Calculated properties

La₆In₂NO [Fm3̄m] by HSE06 -> average DOS within approximately ±0.4 eV of the Fermi level 0.401 states/eV per atom
Cd2MnTe3 [I-4m2] by r²SCAN+rVV10 -> bulk modulus B0 42 GPa
BaCaSiO₄ [P2₁/m] by HSE06 -> calculated VBM–CBM gap 6.24 eV
chalcopyrite CuGaTe2 [I-42d] by HSE06 + spin-orbit coupling -> S (undoped, τ ∝ 1/DOS, 600 K) -742 μV/K, S (undoped, τ ∝ 1/DOS, 900 K) -337 μV/K